Formula & Space group & Case & Method & Remark & Result \\
\hline
Ba₂(BO₃)Br & P3̄m1 & point defect Si_B & r2SCAN with HSE06 band edges & - & ε(0/+) − Ev 2.94 eV; Ec − ε(0/+) 1.95 eV; ε(-/0) − Ev 3.68 eV; Ec − ε(-/0) 1.21 eV \\
Sb₂AsS₂ & C2/m & point defect Va_Sb, site 4i at 0.05 0 0.33 & r2SCAN+rVV10 with HSE06 band edges & further charges may be stable & ε(3-/+) − Ev 0.34 eV; Ec − ε(3-/+) 0.30 eV \\
BaCu2GeSe4 & #152 & neodymium atom occupying a copper lattice site & hybrid DFT (HSE06) & further charges may be stable; 4f levels left out & ε(0/2+) − Ev 0.96 eV; Ec − ε(0/2+) 0.71 eV; ε(2-/0) − Ev 1.63 eV; Ec − ε(2-/0) 0.04 eV \\
monoclinic ZrO₂ & - & Ga_Zr-Cl_O complex & PBE0 & - & ε(2-/0) − Ev 5.38 eV \\
Ca₄SiN₄ & P2₁/c & point defect Cr_Ca, site 4e at 0.05 0.08 0.38 & hybrid DFT (HSE06) & further charges may be stable & ε(2+/3+) − Ev 0.10 eV; Ec − ε(2+/3+) 2.36 eV; ε(+/2+) − Ev 0.75 eV; Ec − ε(+/2+) 1.71 eV; ε(0/+) − Ev 1.28 eV; Ec − ε(0/+) 1.18 eV \\
monoclinic NaSbS2 & C2/c & interstitial S & r2SCAN with HSE06 band edges & further charges may be stable & ε(2-/0) − Ev 1.08 eV; Ec − ε(2-/0) 0.49 eV \\
K₂Cd(SeO₃)₂ & R3̄m & point defect Tb_Cd & hybrid DFT (HSE06) & 4f levels left out & ε(-/+) − Ev 4.37 eV; Ec − ε(-/+) 1.10 eV \\
GaAs & - & N_As-B_Ga complex & hybrid DFT (HSE06) & B_Ga–N_As(-2) has rearranged away from the named sites & ε(2-/0) − Ev 0.80 eV; Ec − ε(2-/0) 0.55 eV \\
zinc-blende GaP & F-43m & S on P's site next to S on P's site & DFT (r2SCAN) & the host may rearrange around S_P–S_P(0) & ε(0/2+) − Ev 1.36 eV \\
β-ThCl₄ & - & point defect O_Cl & DD-RSH-CAM & - & ε(-/+) − Ev 1.95 eV; Ec − ε(-/+) 4.82 eV \\
YAgTe₂ & P4̄2₁m & point defect Mg_Y & r2SCAN+rVV10 with HSE06 band edges & - & ε(-/0) − Ev 0.02 eV; Ec − ε(-/0) 1.43 eV \\
orthorhombic BeSiN₂ & Pna2₁ & point defect Va_N, site 4a at 0.08 0.62 0.37 & r2SCAN with HSE06 band edges & - & ε(+/3+) − Ev 1.02 eV; Ec − ε(+/3+) 5.48 eV; ε(0/+) − Ev 4.57 eV; Ec − ε(0/+) 1.93 eV; ε(-/0) − Ev 5.04 eV; Ec − ε(-/0) 1.46 eV \\
C₉H₁₀N₄S₂ & P1̄ & point defect O_N, site 2i at 0.39 0.29 0.87 & r2SCAN+rVV10 with HSE06 band edges & further charges may be stable & ε(-/+) − Ev 2.03 eV; Ec − ε(-/+) 2.18 eV \\
baddeleyite-type TiO2 & P21/c & Ti vacancy & r2SCAN with HSE06 band edges & further charges may be stable & ε(+/2+) − Ev 0.60 eV; Ec − ε(+/2+) 3.24 eV; ε(0/+) − Ev 0.78 eV; Ec − ε(0/+) 3.06 eV; ε(4-/0) − Ev 1.59 eV; Ec − ε(4-/0) 2.25 eV \\
Ag₂GaBO₄ & I4̄ & point defect Co_Ga & r2SCAN with HSE06 band edges & further charges may be stable & ε(0/+) − Ev 0.94 eV; Ec − ε(0/+) 1.14 eV \\
Ba2Ge & Pnma & Na on Ba's site, site 4c at 0.15 0.25 0.58 & r2SCAN with HSE06 band edges & - & ε(-/0) − Ev 0.01 eV; Ec − ε(-/0) 0.31 eV \\
3R-WSe2 & R3m & Nb on W's site & DD-RSH-CAM & - & ε(-/0) − Ev 0.09 eV; Ec − ε(-/0) 1.45 eV \\
anti-CdCl2-type Cs₂O & - & point defect F_O & r2SCAN+rVV10 with HSE06 band edges & - & ε(0/+) − Ev 2.21 eV; Ec − ε(0/+) 0.05 eV \\
La₂O₂Te & I4/mmm & point defect Mg_La & DD-RSH-CAM & - & ε(-/0) − Ev 0.02 eV; Ec − ε(-/0) 3.04 eV \\
a-Ta₂₈.₅₇O₇₁.₄₃ & - & point defect P_Ta, mean over sites & hybrid DFT (HSE06) & this method failed its lab check; a learned potential made the glass; the carrier often lies away from the defect & ε(0/+) − Ev 1.00 eV; Ec − ε(0/+) 3.88 eV; ε(-/0) − Ev 4.63 eV; Ec − ε(-/0) 0.25 eV; ε(2-/-) − Ev 3.83 eV; Ec − ε(2-/-) 1.06 eV \\
SrAu₂S₂ & I4₁/amd & point defect Li_Sr & hybrid DFT (HSE06) & - & ε(-/0) − Ev 0.05 eV; Ec − ε(-/0) 2.37 eV \\
Sr₂ZnN₂ & I4/mmm & point defect Nᵢ & r2SCAN with HSE06 band edges & - & ε(0/+) − Ev 0.61 eV; Ec − ε(0/+) 1.06 eV; ε(-/0) − Ev 1.22 eV; Ec − ε(-/0) 0.45 eV \\
ordered Sc₀.₂₅Al₀.₇₅N & Cm & point defect Va_Al, site 2a at 0.24 0 0.9 & hybrid DFT (HSE06) & - & ε(2+/3+) − Ev 1.17 eV; Ec − ε(2+/3+) 3.86 eV; ε(-/0) − Ev 1.76 eV; Ec − ε(-/0) 3.27 eV; ε(2-/-) − Ev 2.10 eV; Ec − ε(2-/-) 2.93 eV \\
ordered Hf₀.₅Zr₀.₅O₂ & Pc & Ti_Hf-La_Zr complex, an ordered alloy & hybrid DFT (HSE06) & - & ε(-/0) − Ev 0.86 eV; Ec − ε(-/0) 4.72 eV; ε(2-/-) − Ev 3.90 eV; Ec − ε(2-/-) 1.68 eV; ε(3-/2-) − Ev 5.30 eV; Ec − ε(3-/2-) 0.28 eV \\